DFT results

| Compound | Symmetry | Functional | Result |
|---|---|---|---|
| CaN2Sn | #129 | PBEsol | unit cell volume (8 atoms) 124.9 Å³; volume per atom 15.61 Å³ |
| Ag2As2S3Te3 | Cm | LDA | volume of the conventional unit cell 476.4 Å³; number of atoms in the cell 20 |
| Mg2Zn3S3Se2 | Cm | MACE-MPA-0 (machine-learned potential) | unit-cell volume (20 atoms) 455.8 Å³ |
| Al6C3N2 | #166 | PBE | cell volume V (hexagonal axes, 33 atoms) 376.9 Å³ |